Crystal & Space group & System & Method & Remark & Result \\
\hline
La$_2$ZnPdO$_6$ & #14 & Mg-on-La substitution (Mg$_{La}$), chemical potentials set by the host's decomposition products & r2SCAN with HSE06 band edges & - & formation energy (charge +1, Fermi level at VBM) 3.04 eV; formation energy (charge -1, Fermi level at VBM) 3.92 eV \\
Ta2Pt3Se8 & Pbam & W on Ta's site, in the growth that favours it most & r2SCAN with HSE06 band edges & further charges may be stable & formation energy (charge +1, Fermi level at VBM) -0.05 eV; formation energy (charge -1, Fermi level at VBM) 2.36 eV \\
Sb8Se3S9 & P-1 & interstitial H, in the growth that favours it most & r2SCAN+rVV10 with HSE06 band edges & - & formation energy (charge +1, Fermi level at VBM) 0.00 eV; formation energy (charge -1, Fermi level at VBM) 2.20 eV \\
defect chalcopyrite HgAl$_2$Se$_4$ & - & Al vacancy (V$_{Al}$), Wyckoff position 2b at (0, 0, 0.5), most favourable chemical potential limit for the defect & r2SCAN with HSE06 band edges & further charges may be stable & formation energy (charge -3, Fermi level at VBM) 6.96 eV \\